Calculated properties

| formula | space group | system | experiment | theory | remark | result |
|---|---|---|---|---|---|---|
| Ba(PF6)2 (barium hexafluorophosphate) | P1 | - | - | r2SCAN+rVV10 | - | shear modulus μ 9.0 GPa; Young's modulus (Y) 23.6 GPa; Poisson's ratio ν 0.31; density 3.58 g/cc; bulk modulus 20.0 GPa; universal anisotropy index (5G_V/GR + KV/KR − 6) 0.78 |
| thoreaulite (SnTa2O6) | - | O-on-Ta antisite defect | - | r2SCAN, against HSE06's band edges | - | acceptor CTL w.r.t. VBM 0.57 eV; deepest defect energy level (above the VBM or below the CBM, whichever is closer) 0.76 eV |
| ScOI | C2/m | at 600 K | - | r2SCAN+rVV10 | - | lattice thermal conductivity κL 2.0 W/mK; isotopically pure lattice thermal conductivity 2.0 W/mK; lattice thermal conductivity at a crystallite size of 100 nm 1.8 W/mK; lattice thermal diffusivity 1.1 mm²/s; heat capacity at constant volume (Cv) 1.77 MJ/(m³ K); heat-capacity-weighted relative anharmonic linewidth (% of phonon frequency) 4.3 |
| Bi1 In1 Te2 | R3m | at T = 300 K | - | r2SCAN+rVV10 | - | lattice thermal conductivity κL 0.58 W/mK; isotopically pure lattice thermal conductivity 0.58 W/mK; lattice thermal conductivity at a crystallite size of 100 nm 0.52 W/mK; lattice thermal diffusivity 0.48 mm²/s; heat capacity at constant volume (Cv) 1.20 MJ/(m³ K); heat-capacity-weighted relative anharmonic linewidth (% of phonon frequency) 4.7 |
| Mg1 Pd2 Sb2 Zr1 | I-42d | - | - | r2SCAN | - | mh* (ab plane) 0.38 m_e; mh* (∥ c) 0.29 m_e |
| Ag3 P7 Sn1 | P2_1/m | holes in the valence band | - | HSE06+SOC | - | absolute Seebeck coefficient S(T = 600 K) at doping level N = 1e+18 cm⁻³ 617 μV/K; absolute Seebeck coefficient S(T = 600 K) at doping level N = 1e+19 cm⁻³ 419 μV/K; absolute Seebeck coefficient S(T = 600 K) at doping level N = 1e+20 cm⁻³ 231 μV/K; absolute Seebeck coefficient S(T = 600 K) at doping level N = 1e+21 cm⁻³ 85 μV/K |
| Ga13 Nb5 | Cmmm | - | - | HSE06+SOC | - | intrinsic a-axis conductivity per unit relaxation time (σa/τ) at T = 300 K 180 ×10¹⁸ per Ω m s; intrinsic a-axis conductivity per unit relaxation time (σa/τ) at T = 600 K 180 ×10¹⁸ per Ω m s; intrinsic a-axis conductivity per unit relaxation time (σa/τ) at T = 900 K 180 ×10¹⁸ per Ω m s |
| BaSrCaAs2 | Cmc21 | - | - | r2SCAN | - | formation energy per atom -1.38 eV atom⁻¹ |
| C13H19ClO3 | P-1 | - | - | r2SCAN+rVV10 | - | mean atoms-in-molecules (AIM) charge on C 0.20 e; mean atoms-in-molecules (AIM) charge on H 0.07 e; mean atoms-in-molecules (AIM) charge on O -1.19 e; mean atoms-in-molecules (AIM) charge on Cl -0.33 e |
| Ge3 La5 | P6_3/mcm | (0001) surface plane | - | r2SCAN | - | work function φ 2.19 eV |
| GdAlO3 (gadolinium orthoaluminate) | Imma | - | GdAlO3 (perovskite, Pnma): density 7.44 g/cm³ | r2SCAN | - | E_above_hull 10 meV/atom; E_coh 6.80 eV atom⁻¹; density 7.49 g/cc |
| As1 In2 | P-3m1 | - | - | r2SCAN+rVV10 | - | bare conduction-electron plasma energy Ep 5.76 eV; lowest bare plasma energy over all polarisations 4.95 eV; lowest plasmon frequency 13.13 eV; interband absorption onset energy 0.45 eV; localised surface plasmon Q factor (−ε1/ε2) for 633 nm light 0.08; αs (opaque sample) 36 % |
| C1 Co2 La1 Sn2 Y1 | Cm | 119Sn Mössbauer resonance | - | r2SCAN | - | average isomer shift relative to CaSnO3 or SnO2 1.80 mm/s |
| Al5 Ga3 Sb8 | R3m | neutral Sb interstitial, 48-atom supercell, elemental reference states | - | PET-MAD-S 1.6 (machine-learned potential) | - | formation energy E_f 3.57 eV |
| Cd1 S2 Se4 Zn5 | P1 | - | - | HSE06 | - | computed min. direct gap 2.478 eV |
| Nb1 O3 Sr1 | R-3c | - | - | PBEsol | - | formation energy per atom -2.98 eV atom⁻¹ |
| Ba2 Ca1 In3 Pt4 | P-4m2 | - | - | r2SCAN | - | formation energy per atom -0.82 eV atom⁻¹ |
| B2 Ir1 Mo1 W1 | Imm2 | - | - | r2SCAN+rVV10 | - | density 14.61 g/cc; decomposition energy ΔEd (compound minus competing phases) 64 meV/atom; E_coh 7.30 eV atom⁻¹; electronic DOS g(EF) 0.40 per eV per atom |
| Lu2WO6 | P212121 | - | - | r2SCAN | - | mean atoms-in-molecules (AIM) charge on Lu 2.26 e; mean atoms-in-molecules (AIM) charge on W 3.14 e; mean atoms-in-molecules (AIM) charge on O -1.28 e |
| Pd6 Sb1 Zn5 | Cmmm | - | - | r2SCAN | - | N(EF) including spin-orbit coupling 0.36 per eV per atom |
| La2 O6 Sn1 Sr1 | R3 | (0001) biaxial strain, ε = -1% | - | mBJ | doubtful | orientationally averaged effective hole mass (harmonic average) 2.198 m_e |
| Mg(H2PO4)2·4H2O | P-1 | - | - | r2SCAN+rVV10 | - | H 1s electron count per atom (filled states) 0.4; mean energy of the filled hydrogen 1s states measured from the valence band edge -6.44 eV; P 3p electron count per atom (filled states) 1.1; mean energy of the filled phosphorus 3p states measured from the valence band edge -5.01 eV; O 2p electron count per atom (filled states) 5.1; mean energy of the filled oxygen 2p states measured from the valence band edge -2.84 eV |
| LiLa2FeO6 | R-3 | +0.75% uniaxial strain along [0001] | - | PBEsol | not the ground state | V/N 11.0 A^3/atom |
| Ca1 O2 Sr1 | P-3m1 | P-3m1-type order, 12% pairs of dissimilar atoms | - | AM05 | - | computed energy band gap 3.01 eV |
| Ca3 Mg3 N4 | C2 | - | - | r2SCAN | doubtful: the cell and its end members may not have kept one structure | mixing energy relative to Ca3N2 and Mg3N2 in the R-3c structure 78.40 meV/atom |
| Co2 O4 Tl1 | P2/m | - | - | HSE06 | - | computed energy band gap 1.18 eV |
| Hf2 Ru1 | P4/mmm | using the Ta2Ru cell parameters | - | AM05 | - | density of states within about 0.2 eV of the Fermi energy 0.735 states/eV per atom |
| Tm2S3 (thulium sesquisulfide) | Ia-3 | - | - | r2SCAN | - | electron polaron coupling constant α 1.45; electron polaron binding energy 56 meV; polaron-renormalized electron effective mass 0.73 m_e; Fröhlich coupling constant α for holes 2.10; binding energy of the hole polaron 83 meV; polaronic hole mass 2.1 m_e |
| Ge2 S1 Te1 | R3m | at 2 GPa | - | LDA | - | min. optical phonon freq. at Γ (imag. as negative) 50.10 cm-1 |
| Hg4 Se1 Te3 | Pmn2_1 | - | - | r2SCAN+SOC | The undoped crystal's own electrons and holes change the coefficient by 10 μV/K or more up to 10¹⁹ per cm³ at 300 K, up to 10²⁰ at 600 K and up to 10²⁰ at 900 K, and the second set's often at heavier doping and lower temperature too. Those values, of which some even have their sign reversed, hang on the gap, and on giving electrons and holes the same relaxation time. r2SCAN usually makes a gap too narrow. HSE06 gives these bands no gap | σc/τ (undoped, 300 K) 0.50 ×10¹⁸ per Ω m s; σc/τ (undoped, 600 K) 1.7 ×10¹⁸ per Ω m s; σc/τ (undoped, 900 K) 3.2 ×10¹⁸ per Ω m s |
| Ge4 Pt4 Sr3 | Immm | - | - | r2SCAN | - | real part of the dielectric constant at a wavelength of 633 nm -6.7; dielectric loss factor ε″ at 633 nm wavelength 10 |
| Pd2Si (dipalladium silicide) | R-3m | - | - | r2SCAN | - | bulk resistivity times mean free path along the axis where the product is largest 14.5 ×10⁻¹⁶ Ω m² |